Formula & Space group & System & Method & Calculated smallest direct gap [eV] \\
\hline
ZnGa$_{3}$AsTe$_{4}$ & P1, #1 & - & hybrid DFT (HSE06) & 1.515 \\
LiH & R3m, #160 & - & TPSSh & 4.310 \\
GaAl$_{3}$PAs$_{3}$ & Cm, #8 & keeping the GaAl$_{3}$PSb$_{3}$ lattice & DFT (LDA) & 0.440 \\
RbMgBiBr$_{6}$ & P312, #149 & keeping the CsMgBiBr$_{6}$ lattice & DFT (PBEsol) & 3.569 \\
Cd$_{5}$ZnS$_{2}$Te$_{4}$ & Cm, #8 & under biaxial strain of +3% in the (001) plane & SCAN & 0.671 \\
GaAlB$_{2}$P$_{4}$ & Pm, #6 & under biaxial strain of -0.8% in the (100) plane & DFT (PBEsol) & 0.381 \\
MgCdZnS$_{3}$ & R3m, #160 & - & evGW0@PBEsol & 2.988 \\
CaCu$_{2}$O$_{4}$ & Pmna, #53 & - & DD-r2SCANH & 2.653 \\